| compound | space group | method | remark | result |
|---|---|---|---|---|
| tetragonal LuPt5P | P4/mmm, #123 | PBEsol | - | volume of the unit cell (7 atoms) 110.4 Å³; volume per atom 15.77 Å³ |
| tetragonal Fe2Rh5Cu | I4/mmm, #139 | BEEF-vdW | - | unit cell volume 218.9 Å³; number of atoms in the cell 16 |
| rock salt ZnO | - | TM | - | unit cell volume 79.25 Å³; number of formula units Z 4 |
| rhombohedral NaNO3 | R32, #155 | HSE06 | - | cell volume V (hexagonal axes, 15 atoms) 195.9 Å³ |
| tetragonal MgGa2Se4 | P-42m, #111 | MS2 | - | volume of the conventional unit cell (Z = 1) 178.1 Å³; volume per atom 25.45 Å³ |
| rhombohedral Hf2CN | R-3m, #166 | PET-OMAD-S (machine-learned potential) | - | unit cell volume (hexagonal axes) 141.8 Å³; number of atoms in the cell 12 |
| tetragonal Pb2ZrTiO6 | P4mm, #99 | PBEsol | - | cell volume 134.2 Å³; number of atoms in the cell 10; volume per atom 13.42 Å³ |
| tetragonal Dy2NiAl12 | P4/nbm, #125 | PBE | - | volume of the unit cell 559.8 Å³; number of atoms in the cell 30 |
| trigonal ScBi3Sb2Te9 | P3m1, #156 | MACE-MPA-0+D3(BJ) (machine-learned potential) | - | unit-cell volume (15 atoms) 483.0 Å³ |
| tetragonal AuCu2GaS4 | I-42m, #121 | PET-OMat-S (machine-learned potential) | - | volume of the unit cell 313.0 Å³; number of atoms in the cell 16; volume per atom 19.56 Å³ |
| rhombohedral Ga3AlN2P2 | R3m, #160 | PET-OMAD-S (machine-learned potential) | - | volume of the unit cell (hexagonal axes) 370.9 Å³; number of formula units Z 3 |
| orthorhombic Li2Y14SnSi15 | Pmm2, #25 | r2SCAN | - | unit cell volume 693.8 Å³; number of atoms in the cell 32 |
| hexagonal AlN | P-6m2, #187 | r2SCAN+rVV10 | - | cell volume (4 atoms) 47.39 Å³ |
| bcc In | - | SevenNet-l3i5 (machine-learned potential) | - | conventional cell volume 55.67 Å³; number of atoms in the cell 2 |
| 4H diamond (C) | - | GFN1-xTB (tight binding) | - | unit cell volume (8 atoms) 44.58 Å³ |
| Ti2CGe MAX phase | P63/mmc, #194 | r2SCAN | - | volume of the unit cell (Z = 2) 106.3 Å³ |
| tetragonal AgAlSiO4 | I-4, #82 | LDA | - | unit-cell volume (Z = 2) 180.4 Å³ |
| monoclinic Mg2TaN3 | C2/c, #15 | HSE06 | - | volume of the conventional unit cell (Z = 4) 293.2 Å³; volume per atom 12.22 Å³ |
| TaCoSi | Pnma | r2SCAN | - | volume of the unit cell (12 atoms) 156.4 Å³; volume per atom 13.03 Å³ |
| orthorhombic ZnZr3N | Pmmm, #47 | HSE06 | - | unit-cell volume (Z = 1) 88.52 Å³ |
| MgVRuIr | Pmma | r2SCAN | - | conventional cell volume 112.8 Å³; number of formula units Z 2 |
| VWTaO6 | P42nm | r2SCAN | not the ground state | volume of the conventional unit cell (18 atoms) 202.1 Å³; volume per atom 11.23 Å³ |
| MgHgZnTe3 | C2221 | SevenNet-l3i5+D3(BJ) (machine-learned potential) | - | conventional cell volume (24 atoms) 769.3 Å³ |
| rutile-type WO2 | - | TM | - | conventional cell volume 67.11 Å³; number of atoms in the cell 6 |
| cubic RbCuH2 | Fd-3m, #227 | r2SCAN | - | cell volume 467.5 Å³; number of formula units Z 8 |
| Zr2RuZn | P4/mmm | PET-OMat-S (machine-learned potential) | - | unit cell volume 72.37 Å³; number of atoms in the cell 4; volume per atom 18.09 Å³ |
| rhombohedral CdSnO3 | R3c, #161 | r2SCAN | - | unit-cell volume (hexagonal axes) 371.7 Å³; number of atoms in the cell 30; volume per atom 12.39 Å³ |
| tetragonal HfMo2Te2O12 | P-421c, #114 | r2SCAN | - | conventional cell volume 477.0 Å³; number of atoms in the cell 34; volume per atom 14.03 Å³ |
| InSb | - | r2SCAN | - | unit-cell volume (Z = 4) 281.9 Å³; volume per atom 35.24 Å³ |
| MgCdZn3Se5 | Imm2 | r2SCAN | - | unit cell volume 491.3 Å³; number of formula units Z 2; volume per atom 24.56 Å³ |
| 2H-WSe2 | P63/mmc, #194 | r2SCAN+D3(BJ) | - | volume of the unit cell (Z = 2) 123.2 Å³ |
| Rb2AgNbS4 | Fddd | PET-OMat-S (machine-learned potential) | - | cell volume 2008 Å³; number of atoms in the cell 64; volume per atom 31.37 Å³ |